Calculated properties

Calculations on Ga2GeTe (space group Pmn2_1) (start: r²SCAN, carriers: holes) with G₀W₀@r2SCAN, with spin-orbit coupling where it matters, averaged at 300 K, over all directions yield an average effective mass of holes in one-shot GW of 0.19 mₑ.

Calculations on BeAl2S4 (space group Fd-3m) with G₀W₀@r2SCAN, with spin-orbit coupling where it matters, averaged at 300 K, over all directions yield an average effective mass of holes in one-shot GW of 0.66 mₑ.